First-principles data

SOGGA run on trigonal CdHg₅S₄Te₂ in P3m1, no. 156 finished: volume of the unit cell = 334.0 Å³, number of atoms in the cell = 12, volume per atom = 27.83 Å³
DFT (PBEsol) run on tetragonal MoFeIr₂ in I4̄m2, no. 119 finished: cell volume V (8 atoms) = 106.8 Å³
DFT (r2SCAN) run on tetragonal MgMnCoPt in P4̄2m, no. 111 finished: conventional cell volume (16 atoms) = 226.3 Å³, volume per atom = 14.14 Å³
rVV10+SOC run on orthorhombic Pb₂ZnS₃ in Immm, no. 71 finished: cell volume V = 286.7 Å³, number of formula units Z = 2
DFT (r2SCAN) run on trigonal Pb₃H₄Br₂ in P3̄m1, no. 164 finished: unit cell volume = 197.2 Å³, number of atoms in the cell = 9
SevenNet-l3i5 (machine-learned potential) run on monoclinic MnFeGe₂ in P2₁, no. 4 finished: cell volume V = 104.0 Å³, number of formula units Z = 2
DFT (r2SCAN) run on tetragonal W₂Mn₄GeSi in P4/mmm, no. 123 finished: volume of the conventional unit cell (8 atoms) = 98.11 Å³, volume per atom = 12.26 Å³
DFT (PBEsol) run on Cs₂NaScCl₆ double perovskite in Fm3̄m, no. 225 finished: volume of the conventional unit cell (40 atoms) = 1131 Å³
PET-OMat-S (machine-learned potential) run on trigonal Ni₂AgSn₂ in P3m1, no. 156 finished: unit-cell volume = 86.88 Å³, number of atoms in the cell = 5
MACE-MPA-0 (machine-learned potential) run on NiAs-type BaO in P6₃/mmc, no. 194 finished: cell volume = 86.53 Å³, number of atoms in the cell = 4
hybrid DFT (HSE06) run on rhombohedral Pb₃HgS₂Se₂ in R3m, no. 160 finished: volume of the unit cell (hexagonal axes) = 641.6 Å³, number of atoms in the cell = 24
DFT (PBEsol) run on tetragonal Ba₂FeNbO₆ in P4/mmm, no. 123 finished: cell volume = 131.7 Å³, number of atoms in the cell = 10
DFT (r2SCAN) run on trigonal LiY₃Rh₂ in P3̄m1, no. 164 finished: unit cell volume (Z = 2) = 250.2 Å³
DFT (r2SCAN) run on monoclinic Ti₃GeO₇ in P2₁/m, no. 11 finished: cell volume (22 atoms) = 258.9 Å³
HSE06+D3 run on BiSe2 in C2/m finished: unit-cell volume (24 atoms) = 669.5 Å³, volume per atom = 27.90 Å³
Stillinger-Weber (force field) run on hexagonal Hg₂SSe in P6₃mc, no. 186 finished: unit-cell volume = 212.5 Å³, number of formula units Z = 2
hybrid DFT (HSE06) run on rhombohedral WRu₃Si₄ in R3, no. 146 finished: unit cell volume (hexagonal axes, Z = 3) = 316.7 Å³, volume per atom = 13.20 Å³
PBE+U run on orthorhombic LuCo₇O₁₂ in Immm, no. 71 finished: unit cell volume (40 atoms) = 364.0 Å³
DFT-LDA run on rhombohedral Al₂AsSb in R3m, no. 160 finished: cell volume (hexagonal axes) = 303.5 Å³, number of atoms in the cell = 12
DFT (PBEsol) run on Nb2CN in Imma finished: volume of the unit cell = 345.1 Å³, number of atoms in the cell = 32
r2SCAN+rVV10 run on monoclinic Li₂MnCl₄ in C2/m, no. 12 finished: unit cell volume (14 atoms) = 270.5 Å³
DFT (PBE) run on CuPt-ordered Ga₂PAs in R3m, no. 160 finished: volume of the conventional unit cell (hexagonal axes) = 267.6 Å³, number of formula units Z = 3
MACE-MPA-0 (machine-learned potential) run on tetragonal Cs₃AgBr₂ in I4/mmm, no. 139 finished: unit cell volume (12 atoms) = 633.2 Å³, volume per atom = 52.76 Å³
PET-OMat-S (machine-learned potential) run on MoAu3Ni in C2/c finished: cell volume = 321.2 Å³, number of atoms in the cell = 20